Simulation summary

Within r2SCAN+rVV10, C14H15Cl2HgN3 in P-1 is found to have an energy above the hull (EAH) of 218 meV/atom, a cohesive energy of 4.69 eV atom⁻¹, a ρ of 2.27 g/cm3 and a formation energy with SOC of -0.102 eV atom⁻¹.
Within DFT-r2SCAN, PtRuSc2 in Fm-3m is found to have a mean atoms-in-molecules (AIM) charge on Sc of 1.59 e, a mean atoms-in-molecules (AIM) charge on Ru of -1.26 e and a mean atoms-in-molecules (AIM) charge on Pt of -1.93 e.
AgLi3H4Se4 in P2 was studied in DFT-PBEsol, where its V/N equals 18 Å^3/atom.
NiCo in Pmma was studied in DFT-r2SCAN, where its Im ε_inter at ħω = 3 eV equals 13 and its Im ε_inter at ħω = 5 eV equals 3.9.
Within DFT-r2SCAN, Zn10Ni2Ca in Fmmm is found to have a hyperbolic window width of 0.00 eV and an average interband dielectric loss factor ε″ over the 800–2500 nm band of 52.
ordered YMg0.5Zn0.5 in P4/mmm was studied in DFT-r2SCAN, where its V/N equals 25 Å^3/atom.
Within r2SCAN+U, Ca2MgFeC4O12 in P-1 is found to have a stiffness coefficient c45 of 2.1 GPa, a stiffness coefficient c46 of -8.8 GPa and a stiffness coefficient c56 of 0.9 GPa.
The Mössbauer hyperfine parameters of 119Sn in SnSHI in C2/m was studied in r2SCAN+rVV10, where its Sn isomer shift relative to CaSnO3 or SnO2 equals 3.77 mm/s, its quadrupolar splitting for Sn equals -0.79 mm/s, its Vzz(Sn) equals 8.95 ×10²¹ V/m² and its asymmetry parameter η of the Sn EFG tensor equals 0.63.
RbTlZn2Cl6 in C2/c was studied in r2SCAN+rVV10, where its closest Zn–Cl contact distance equals 2.23 Å, its closest Rb–Cl contact distance equals 3.34 Å and its closest Tl–Cl contact distance equals 3.34 Å.
The point defect S_{i} in NdKS2 in R-3m (in the growth that favours it most) was studied in r2SCAN+rVV10 with HSE06 band edges (remark: further charges may be stable), where its defect formation energy at mid-gap equals 1.33 eV.
Within DFT-r2SCAN, Be3K2SiAs4 in C222 is found to have a ⟨V_Bader⟩(K) of 21.0 Å3, a ⟨V_Bader⟩(Be) of 2.7 Å3, a ⟨V_Bader⟩(Si) of 12.1 Å3 and a ⟨V_Bader⟩(As) of 35.5 Å3.
Within DFT-HSE06, a random alloy of Ti0.633Zr0.367S3 in P21/m is found to have an Ec(k ≈ (0.22, 0, −0.02)) − E_VBM of 1.67 eV, an Eg to the CB edge at the BZ-boundary k-point (0.5, 0, −0.5) of 1.72 eV and an Eg to the CB edge at the BZ-boundary k-point (0.5, 0, 0) of 1.79 eV.
Within r2SCAN+U, FeZnSiO4 in Cmcm is found to have a formation energy from the elements of -2.2 eV atom⁻¹.
NiCo3As12 in R-3 was studied in DFT-r2SCAN, where its shear modulus G equals 84.5 GPa, its elastic modulus (E) equals 204 GPa, its Poisson's ratio ν equals 0.21, its ρ equals 6.75 g/cm3, its bulk modulus under hydrostatic loading equals 117 GPa and its universal anisotropy index A^U equals 0.05.
LaVO3 in Imma was studied in GW (G0W0 from r2SCAN), where its QP renormalization factor Z_VBM equals 0.63 and its spectral weight of the quasiparticle peak at the CBM equals 0.63.
Within DFT-r2SCAN, the (0 1 1) face of SnInLiO4 in Imma is found to have a surface energy γ of 1.4 J m⁻².
Within MEAM (force field), Fe7Al2 in P-3m1 (at 3 GPa) (remark: without LO-TO splitting) is found to have a highest Γ-point phonon frequency of 358 cm^-1.
Zn2PdZr2 in C2/m was studied in DFT-r2SCAN, where its hyperbolic window width equals 0.00 eV and its average interband dielectric loss factor ε″ over the 800–2500 nm band equals 48.
Within HLE17, Mg2HgS3 in P3m1 is found to have a harmonic mean of the directional hole effective masses of 0.576 m0.
Within r2SCAN+rVV10, amorphous S29Sb34Se37 (remark: a learned potential made the glass) is found to have a harmonic specific heat at 500 K of 0.306 J/(g K) and a harmonic specific heat at 600 K of 0.308 J/(g K).
Ni4Ca2GeP3 in P-4m2 was studied in DFT-r2SCAN, where its K0 equals 124 GPa.
CaAuInAl in Amm2 was studied in DFT-r2SCAN (remark: metallic, and in good metals electrons carry most of the heat), where its B/G equals 1.68, its longitudinal sound velocity vL equals 4.17 km s⁻¹, its transverse acoustic velocity equals 2.40 km s⁻¹, its average elastic wave velocity vm equals 2.67 km s⁻¹, its Debye characteristic temperature equals 285 K and its κL,min equals 0.64 W/m·K.
Within r2SCAN+rVV10, C14H12N4 in P-1 is found to have a V/N of 10 Å^3/atom.
Within DFT-HSE06, Ar_{i} diffusion in ordered zinc-blende Si0.5Ge0.5 (q = 0) is found to have a barrier to long-range migration in three dimensions of 1.44 eV.